Simulation summary

1. Ca2IrAs (Cmcm): r2SCAN+rVV10 unit cell volume 336.2 Å³, number of formula units Z 4
2. CaRh(OH)Te2 (R3m): r2SCAN+rVV10 unit cell volume (hexagonal axes, 18 atoms) 344.2 Å³, volume per atom 19.12 Å³
3. Sr6Sn2NF (Fm-3m): r2SCAN+rVV10 unit cell volume 1119 Å³, number of atoms in the cell 40, volume per atom 27.98 Å³
4. CsCl-type YCu: optB86b-vdW unit cell volume 41.00 Å³, number of formula units Z 1, volume per atom 20.50 Å³